LaMn2NSi (space group Cmcm, orthorhombic), 600 K by r²SCAN → median mean free path Λ of thermal energy carriers 32 nm, v_median of heat-carrying phonons 3.0 km/s, median relaxation time τ of the heat carriers 9.7 ps
film of Bi2O2S(011) on tetragonal BaTiO3(100) by r2SCAN+rVV10 → interface separation energy 1.13 J/m2, shortest distance across the interface 1.89 Å, interface dipole (ID) -1.51 eV
F6LiRh (space group R-3, rhombohedral) by SevenNet-l3i5 (machine-learned potential) → softest optical mode frequency at q = 0 (negative if unstable) 74.48 cm-1
TlFeVS3 (space group P21/m) by r²SCAN → ΔE_hull 14 meV per atom, cohesive energy E_c 4.22 eV/atom, ρ 5.37 g/cc, formation energy per atom including spin-orbit coupling -0.810 eV/atom
amorphous Si0.13B0.675N0.195:H (23 at.% H, mass density 2.345 g cm⁻³) by r2SCAN+rVV10 (remark: a learned potential made the glass) → elastic modulus 234.007 GPa, average coordination number 4.904, bond length (mean) 1.752 Å, formation energy -0.158 eV/atom, pressure 6.613 GPa
Sr3Cu2RhO9 (space group P-3m1) by r²SCAN → C11 258 GPa, C12 107 GPa, C13 98.1 GPa, C33 251 GPa, C44 66.4 GPa, C14 10.1 GPa
film of NiAl(110) on ThOTe(001) by r2SCAN+rVV10 → shortest distance across the interface 2.51 Å, interface dipole (ID) 0.200 eV
Ga4O9Sr3 (space group P-1, triclinic) by r2SCAN shifted to the HSE06 gap → refractive index at 37° from [001] at a wavelength of 589 nm 1.75, index of refraction at 589 nm along a principal axis tilted 51° from b 1.76, n(589 nm) at 35° from the a axis 1.77
IrPtTiZn (space group F-43m, cubic) by r²SCAN → real part of the dielectric function at 633 nm 4.9, Im(ε) at 633 nm 22
AlCuHfS4 (space group Imma, orthorhombic), 600 K by r²SCAN → single-grain lattice thermal conductivity κ_l (a axis, 100 nm grain) 1.5 W/m·K, grain-interior phonon thermal conductivity parallel to b at 100 nm grain size 1.5 W/m·K, c-axis lattice thermal conductivity of a single 100 nm grain 1.1 W/m·K
Ga3GeIr4Sr2 (space group P-4m2, tetragonal) by r²SCAN → magnitude of e²qQ/h at the Ge site 14.6 MHz, frequency of the uppermost Ge NQR line 2.43 MHz
Br6Cu2Tc (space group R-3, rhombohedral) by r²SCAN → theoretical energy gap 0.75 eV
BiTa3O9 (space group P21/m), electrons by HSE06 + spin-orbit coupling → maximum PF/τ at 300 K 10 ×10¹⁰ W/(m K² s), maximum PF/τ at 600 K 12 ×10¹⁰ W/(m K² s), maximum PF/τ at 900 K 13 ×10¹⁰ W/(m K² s)
Al2HfSe5 (space group Pnma) by r2SCAN+rVV10 → theoretical energy gap 1.19 eV
GeMnSr (space group P4/nmm, tetragonal) by r2SCAN + spin-orbit coupling → magnetocrystalline anisotropy energy per unit volume 0.37 MJ/m³, magnetic anisotropy ΔE 0.16 meV per magnetic atom
MgHfSn2 (space group R-3m) by r²SCAN → ratio of absorption cross-section to particle volume for a small sphere suspended in water at wavelengths of 400 to 700 nm 7.7 μm²/μm³, ratio of absorption cross-section to particle volume for a small sphere suspended in water at wavelengths of 700 to 1350 nm 3.7 μm²/μm³
B2CoTa (space group Pnma, orthorhombic) by r²SCAN → theoretical energy gap 0.00 eV
IrSb2 (space group Fm-3m, cubic) by HSE06 → electronic density of states near the Fermi level (within about 0.2 eV) 0.397 states/eV per atom, average v_F 8.109 10⁵ m/s
Hf4PdRh (space group Cmmm, orthorhombic) by r²SCAN → ħω_p (intraband, unscreened) 4.44 eV, minimum unscreened ħω_p over polarizations 4.25 eV, lowest plasmon energy 15.82 eV, LSPR quality factor −ε′/ε″ (λ = 633 nm) 0.03, α_s (opaque sample) 41 %, light transmittance τ_v of a 10 nm layer 21 %
VP2O7 (space group P-1) by r2SCAN+U → separation of the two highest valence bands in the VBM spin channel 0.02 eV
Dy2Ni3B6 (space group Cmmm) by r²SCAN → Fermi-level density of states 0.32 per eV per atom
GaHf5Sn3 (space group P63/mcm, hexagonal) by r²SCAN → principal EFG component V_zz at the Ga site 5.49 ×10²¹ V/m², electric field gradient asymmetry η at the gallium nucleus 0.00, magnitude of e²qQ/h at the Ga site 22.7 MHz, frequency of the uppermost Ga NQR line 11.4 MHz, principal EFG component V_zz at the Sn site -7.61 ×10²¹ V/m², electric field gradient asymmetry η at the tin nucleus 0.83
cubic silicon hexaboride by rev-vdW-DF2 → theoretical energy gap 0.00 eV [experiment: SiB6 (Pnnm): band gap 0.5 eV (approximate)]
P42/mnm TaO2(100) on Pbca HfO2(011) by r2SCAN+rVV10 → shortest distance across the interface 1.95 Å, interface dipole (ID) 1.61 eV
BL SnPS3 by r2SCAN+rVV10 → out-of-plane interlayer force constant per unit area 37.3 GPa/nm, interfacial shear stiffness 9.85 GPa/nm, vertical gap between the layers' outermost atomic centres 3.10 Å
AgCl5Li4 (space group R3m, rhombohedral), under uniaxial strain of -2% in the [1-100] direction by GW (G0W0@PBEsol) → theoretical energy gap 4.89 eV
Cs3F8Te (space group I-42m, tetragonal) by r2SCAN shifted to the HSE06 gap → theoretical offset of the absorption onset above the band gap 0.09 eV, photon energy hν at the 10 per micron onset of direct absorption 1.51 eV, linear absorption coefficient (direct transitions, 589 nm) 0.00 per μm, maximum theoretical PV efficiency for a 0.5-micrometer-thick absorber (direct absorption only) 6.5 %
Cu2GaO4V (space group P-6m2, hexagonal), using the Cu2AlGaO4 cell parameters by HSE06 → largest local magnetic moment (spin contribution) 1.834 μ_B
V2C on AlGaSb2(001) by r2SCAN with HSE06 band edges (remark: this method failed its lab check) → Schottky barrier to the conduction band 0.56 eV, Schottky barrier to the valence band 0.29 eV
CuRbTe3Zr (space group P21/m, monoclinic) by r2SCAN+rVV10 → nearest-neighbour bond length d(Cu–Te) 2.61 Å, nearest-neighbour bond length d(Zr–Te) 2.81 Å, nearest-neighbour bond length d(Rb–Te) 3.58 Å
TlI-type thallium bromide, Vac_Br⁰, 24-atom simulation cell by HSE06 → theoretical largest spacing between adjacent energy levels near the Fermi level 1.907 eV, theoretical gap between the highest occupied and lowest unoccupied levels 0.168 eV, M_tot per cell 1 μ_B, largest local magnetic moment (spin contribution) 0.094 μ_B [experiment: undoped TlBr (CsCl type, Pm-3m): band gap 2.7 eV (approximate)]
TiAlO3 (space group Pnma) by PBEsol → cell volume per atom 9.0 Å³/atom